DFT results

Cu$_{6}$GaSi (Pmm2); r2SCAN meta-GGA; resistivity–mean free path product along the worst axis 10.6 ×10⁻¹⁶ Ω m²
CoAuSn4 (P4/mmm); r2SCAN meta-GGA; resistivity–mean free path product along the worst axis 16.5 ×10⁻¹⁶ Ω m²; spin polarisation of the current 46 %
Y$_{3}$Pd$_{3}$Al$_{8}$ (Immm); r2SCAN meta-GGA; resistivity–mean free path product along the worst axis 30.6 ×10⁻¹⁶ Ω m²
Ti$_{2}$Pd$_{2}$In (P4/mbm); r2SCAN meta-GGA; resistivity–mean free path product along the worst axis 21.3 ×10⁻¹⁶ Ω m²; spin polarisation of the current 6 %